Computed values

When NbSe₃ (niobium triselenide) (space group P2₁/m) is calculated with RPBE (remark: it relaxed far from the starting structure), the unit-cell volume (Z = 6) is 671.3 Å³. When FeNiF4 (space group Cmmm) is calculated with r2SCAN meta-GGA, the unit-cell volume (12 atoms) is 138.3 Å³. We ran r2SCAN meta-GGA on HfCu₂Zn intermetallic (space group Fm-3m) and found that its volume of the unit cell (Z = 4) is 229.0 Å³. When ScFe₂Ga intermetallic (space group I4/mmm) is calculated with r2SCAN meta-GGA, the cell volume is 118.2 Å³ and the number of atoms in the cell is 8. When Cd₂SnSe₂Te (space group C2/m) is calculated with HSE06 hybrid DFT, the volume of the conventional unit cell is 313.2 Å³ and the number of formula units Z is 2. We ran r2SCAN+D3(BJ) on Zr₃TaNb₈ intermetallic (space group R3m) and found that its unit cell volume (hexagonal axes, Z = 3) is 697.3 Å³. We ran DFT (PBE) on Rb₂NaAlAs₂ (rubidium sodium aluminum arsenide) (space group Ibam) and found that its volume of the conventional unit cell is 720.0 Å³, its number of formula units Z is 4 and its volume per atom is 30.00 Å³. When Ga₂Al₄As₅P (space group P3m1) is calculated with PET-OMat-S (machine-learned potential), the conventional cell volume is 277.7 Å³ and the number of formula units Z is 1. When Si₂N₂O (disilicon dinitride oxide) (space group Imm2) is calculated with DFT (PBEsol), the cell volume is 121.0 Å³, the number of formula units Z is 2 and the volume per atom is 12.10 Å³. We ran HSE06 hybrid DFT on CaZrO3 (space group Cmcm) and found that its unit-cell volume is 252.3 Å³ and its number of formula units Z is 4. When Ni₂Te (nickel telluride) (space group R-3m) is calculated with DFT-LDA, the cell volume (hexagonal axes) is 298.4 Å³ and the number of formula units Z is 6. We ran HSE06 hybrid DFT on Pb3ZnS4 (space group Pmn21) and found that its volume of the conventional unit cell is 409.3 Å³ and its number of formula units Z is 2.